Ca₂CoZnC [P4/mmm] by r²SCAN → energy above the convex hull 122 meV/atom, cohesive energy per atom 3.67 eV atom⁻¹, DOS at the Fermi level 0.46 per eV per atom, bare electronic specific heat coefficient γ 5.45 mJ/(mol K²), theoretical density 3.82 g/cm³
Mg₅Ga₆ [Cmmm] by r²SCAN → energy above the convex hull 31 meV/atom, cohesive energy per atom 2.46 eV atom⁻¹, DOS at the Fermi level 0.26 per eV per atom, bare electronic specific heat coefficient γ 6.7 mJ/(mol K²), theoretical density 4.14 g/cm³
Sr₂CaPd₆Pt₃ [R-3m] by r²SCAN → energy above the convex hull 88 meV/atom, cohesive energy per atom 4.53 eV atom⁻¹, DOS at the Fermi level 0.82 per eV per atom, bare electronic specific heat coefficient γ 23.2 mJ/(mol K²), theoretical density 10.48 g/cm³, energy of formation including the spin-orbit interaction -0.569 eV atom⁻¹
Nb₃WSe₈ [Cm] by r2SCAN+rVV10 → energy above the convex hull 9 meV/atom, cohesive energy per atom 5.10 eV atom⁻¹, DOS at the Fermi level 0.20 per eV per atom, bare electronic specific heat coefficient γ 5.8 mJ/(mol K²), theoretical density 6.93 g/cm³, energy of formation including the spin-orbit interaction -0.897 eV atom⁻¹
Ir₄GeSi₃ [Pm] by r²SCAN → energy above the convex hull 20 meV/atom, cohesive energy per atom 6.42 eV atom⁻¹, DOS at the Fermi level 0.46 per eV per atom, bare electronic specific heat coefficient γ 8.72 mJ/(mol K²), theoretical density 13.22 g/cm³, energy of formation including the spin-orbit interaction -0.599 eV atom⁻¹
MoPd₅Au₂ [I4/mmm] by r²SCAN → energy above the convex hull 23 meV/atom, cohesive energy per atom 4.20 eV atom⁻¹, DOS at the Fermi level 0.62 per eV per atom, bare electronic specific heat coefficient γ 11.76 mJ/(mol K²), theoretical density 13.63 g/cm³, energy of formation including the spin-orbit interaction -0.076 eV atom⁻¹
CoAg₇ [Fm-3m] by PBEsol+DMFT (remark: not the ground state) → electronic specific heat coefficient 5.872 mJ/(mol K²)
Y6As2PS3 [C2/m] by r²SCAN → energy above the convex hull 7 meV/atom, cohesive energy per atom 5.65 eV atom⁻¹, DOS at the Fermi level 0.32 per eV per atom, bare electronic specific heat coefficient γ 8.9 mJ/(mol K²), theoretical density 4.95 g/cm³
amorphous Zn46Ga35Sn19 oxide by r2SCAN+rVV10 (remark: a learned potential made the glass) → S_vib at room temperature 2.55 k_B per atom, energy of zero-point motion 65.0 meV/atom
Li₄CrHf₃S₈ [R-3m] by r²SCAN → energy above the convex hull 51 meV/atom, cohesive energy per atom 4.87 eV atom⁻¹, DOS at the Fermi level 0.36 per eV per atom, bare electronic specific heat coefficient γ 13.4 mJ/(mol K²), theoretical density 5.23 g/cm³, energy of formation including the spin-orbit interaction -1.589 eV atom⁻¹
Mg3Sc2Fe [P4/mmm] by PBEsol+DMFT → electronic specific heat coefficient 7.836 mJ/(mol K²)
V₄S₉Br₄ [P4/nmm] by r2SCAN+rVV10 → Cv (T = 50 K) 95 J/(mol K), Cv (T = 100 K) 211 J/(mol K), Cv (T = 200 K) 328 J/(mol K), Cv (T = 298 K) 372 J/(mol K), Cv (T = 600 K) 410 J/(mol K), Cv (T = 1000 K) 418 J/(mol K)
Ru4Al3Sn [Im-3m] by PBEsol → average linear thermal expansion coefficient at room temperature 8.252 ppm/°C, average Grüneisen parameter at room temperature 1.973, isobaric heat capacity at room temperature 187.44 J/(mol K), entropy at 298.15 K 218.08 J/(mol K)
TiIr₂ (010) surface [Cmmm], 5.9 Å film by PBEsol+DMFT → electronic specific heat coefficient 6.666 mJ/(mol K²)
AmI₄ [P-1] by r2SCAN+rVV10 → energy above the convex hull 28 meV/atom, cohesive energy per atom 2.74 eV atom⁻¹, DOS at the Fermi level 0.20 per eV per atom, bare electronic specific heat coefficient γ 2.35 mJ/(mol K²), theoretical density 6.04 g/cm³, energy of formation including the spin-orbit interaction -1.060 eV atom⁻¹
RuCo₂Al, film with its surfaces parallel to the (110) planes, about 8 Å thick, with Ga for the outermost Al by PBEsol+DMFT → electronic specific heat coefficient 84.56 mJ/(mol K²)